First-principles data

r²SCAN predicts that La2PdCuGe4 (Amm2) has an unscreened Drude plasma frequency ħω_p of 3.29 eV, a lowest bare plasma energy over all polarisations of 2.57 eV, a lowest plasmon excitation energy of 13.92 eV, a Q_LSP (−ε′/ε″) at 633 nm of 0.06, a solar absorptance of an opaque sample of 42 % and a fraction of daylight transmitted by a 10-nm-thick film of 27 %.
HSE gives Bi1 Ga1 Pt2 Zr2 (I4̄2d, No. 122) a high-frequency dielectric constant ε∞ of 16.6, a refractive index of 4.07, a birefringence δ of 0.009, a reflectance R (hν < Eg) of 0.367 and a high-frequency polarizability α∞ of 25.6 Å³ per formula unit.
r²SCAN+rVV10 gives Sb2 Sc1 Y1 (R3̄m, No. 166) a bulk modulus B of 69 GPa.
r²SCAN predicts that the (V_Ga + Al_Ga) complex in Ga1 In1 O4 Zn1 (P2/m, No. 10) (ordered alloy phase) (remark: the host may rearrange around Al_Ga–v_Ga(0); Al_Ga–v_Ga can rearrange into a lower defect) has a (0/2-) transition level above the valence band of 0.51 eV.